formula & symmetry & system & measured & method & remark & result \\
\hline
SrMnPdAs2 & I-4m2 & - & - & r2SCAN & - & incompressibility 61 GPa \\
ordered Sn0.75Ge0.25O2 & R-3 & - & - & PET-OMat-S (machine-learned potential) & - & average lattice thermal conductivity at 300 K 8.449 W m⁻¹ K⁻¹; κ_L (⊥ c, 300 K) 8.454 W m⁻¹ K⁻¹; κ_ph ∥ c at 300 K 8.441 W m⁻¹ K⁻¹; average lattice thermal conductivity of the isotopically pure crystal at 300 K 8.649 W m⁻¹ K⁻¹ \\
La2CuTiO6 & C2/c & - & - & HSE06 & - & ΔE_f -2.90 eV/atom \\
Tl2ReI4Cl2 & C2/m & - & - & r2SCAN+rVV10 & - & V/N 33.4 Å3/atom \\
VCrAlC & P-3m1 & - & - & r2SCAN & - & plasma frequency 2.60 eV; RMS Fermi velocity 2.09 ×10⁵ m/s; resistivity–mean free path product (ρλ) 16.8 ×10⁻¹⁶ Ω m²; minimum plasma frequency 1.18 eV; highest plasma frequency ω_p in any direction 3.08 eV; ρ × λ (best axis) 12.2 ×10⁻¹⁶ Ω m² \\
YbPtP & P-6m2 & - & - & r2SCAN & - & plasma frequency 2.77 eV; RMS Fermi velocity 1.85 ×10⁵ m/s; resistivity–mean free path product (ρλ) 16.9 ×10⁻¹⁶ Ω m²; minimum plasma frequency 1.45 eV; highest plasma frequency ω_p in any direction 3.24 eV; ρ × λ (best axis) 13.5 ×10⁻¹⁶ Ω m² \\
Mg2GaSbN4 & Pmn2_1 & - & - & r2SCAN & - & highest infrared-active longitudinal optical mode frequency 762 1/cm \\
SrZnO2 & P3_121 & - & - & r2SCAN & - & mean Bader charge on strontium atoms 1.59 e; mean Bader charge on zinc atoms 1.21 e; mean Bader charge on oxygen atoms -1.40 e \\
Ag2Te2Se & C2/m & +3.6% shear deformation between [100] and [010] & - & PBEsol & without LO-TO splitting & highest optical phonon frequency at Γ 168 1/cm \\
LaAu3Sc4O12 & Im-3 & - & - & r2SCAN & - & mean longitudinal optical phonon energy 60 meV \\
C10H16O & P2_1 & - & - & r2SCAN+rVV10 & - & calculated band-gap energy 4.12 eV \\
Ag2HgSF2 & Cmcm & - & - & r2SCAN & - & calculated band-gap energy 1.28 eV \\
Mg4Ta2O9 & P63/m & - & - & PBEsol & - & ΔE_f -2.82 eV/atom \\
LaNiAuSn2 & P4/nmm & - & - & r2SCAN & - & incompressibility 97 GPa \\
Sr2FeSbO6 & Fm-3m & - & - & r2SCAN+U & - & electron effective mass m* 5.10 m_e \\
Bi(HF)(BF4)2F & P2_1/m & - & - & r2SCAN+rVV10 & - & energy above hull (E_hull) 0.0 meV atom⁻¹; cohesive energy per atom 4.65 eV/atom; ρ_calc 4.30 g cm⁻³; ΔE_f with SOC -2.724 eV/atom \\
AgZnF3 & R-3c & - & - & r2SCAN & - & main component V_zz of the EFG tensor at F 6.81 ×10²¹ V/m²; fluorine electric field gradient (EFG) asymmetry parameter 0.41 \\
Li3As11 & Cm & - & - & r2SCAN & - & energy above hull (E_hull) 0.0 meV atom⁻¹; cohesive energy per atom 2.86 eV/atom; ρ_calc 4.03 g cm⁻³ \\
NiIrO4 & Cmmm & (010) surface, outermost layer O, subsurface NiIrO2 & - & r2SCAN & - & work function Φ 6.83 eV \\
orthorhombic CaNbO3 & - & - & - & r2SCAN & - & Fermi-level density of states 0.33 per eV per atom \\
Sr2Cu4GaSn3 & P-4m2 & neutral Xe interstitial, 30-atom cell, μ_i = μ_i(pure element) & - & r2SCAN & - & E_form 5.16 eV \\
SrNiSnN & P4/nmm & - & - & LDA & doubtful: it includes the strain energy of another functional's geometry & ΔE_f -0.55 eV/atom \\
RaCaSiO4 & Pnma & - & - & r2SCAN & - & incompressibility 88 GPa \\
FeVSe2 & P2_1/c & - & - & r2SCAN+rVV10 & - & m_e* along c 0.58 m_e; conduction-band effective mass along b 2.2 m_e \\
ZrAgAl & P-6m2 & - & - & SevenNet-0 (machine-learned potential) & doubtful: it relaxed to a cell whose proportions differ from the given one's by over 8% & lowest ω_opt(Γ) (< 0 if imaginary) 82.14 1/cm \\
ZrSiO4 & I41/amd & - & formation enthalpy = -2033.4 kJ/mol, or -3.5125 eV/atom (zircon, 298 K) & r2SCAN0 & - & ΔE_f -3.51 eV/atom \\
InP & - & complex formed by C at the P position and Cd at the In position & - & HSE06 & C_P–Cd_In(+2) can rearrange into a lower defect; the host may rearrange around C_P–Cd_In(+2); C_P–Cd_In can rearrange into a lower defect & association energy for Fermi energy at the valence band edge (positive means attraction) 0.41 eV \\
In & Fddd & - & - & r2SCAN & - & bandwidth of hyperbolic dispersion 0.00 eV; mean imaginary part of the interband dielectric function from 800 to 2500 nm 51 \\
RhSn4S8 & R-3m & - & - & HSE06 & - & largest absolute integrated magnetization in any Rh atomic sphere 0.65 Bohr magnetons \\
Cu3Al & P4/mmm & - & - & PBEsol & - & ρ_calc 7.540 g cm⁻³; average nearest-neighbor distance 2.563 Å; lattice parameter along the a axis 3.650 Å; unit-cell parameter c 3.599 Å; average distance from the Cu site to its first coordination shell 2.623 Å \\
Rb4CePa3O12 & Im-3m & - & - & r2SCAN & - & Im ε_inter at ħω = 3 eV 1.4; Im ε_inter at ħω = 5 eV 3.7 \\
Sr2Mg15In2 & R-3m & - & - & r2SCAN & - & unscreened Drude plasma energy 3.39 eV; minimum unscreened plasma energy over polarizations 3.20 eV; lowest plasmon excitation energy 10.49 eV; −Re(ε)/Im(ε) at a wavelength of 633 nm 1.3; absorptance averaged over the solar spectrum in the opaque limit 22 %; luminous transmittance of a 10 nm thick film 20 % \\